First-principles data

With r²SCAN, we obtain for a dilute Sb solute in Y7Ga16Sb (#38) a solution energy E_sol of the solute of -0.32 eV, an E_sol(dopant) at the solubility limit of 0.99 eV, a volume change per dopant atom of 8.4 Å3 and a vacancy–solute binding energy Eb of 1.18 eV.